Calculated properties

formula & symmetry & theory & largest principal refractive index & maximum principal-axis Born charge Z* for Zr [e] \\
\hline
Ba2ZrTe4 & Pbam & derived from perturbation theory for the dielectric response (r2SCAN) & 3.12 & 8.49 \\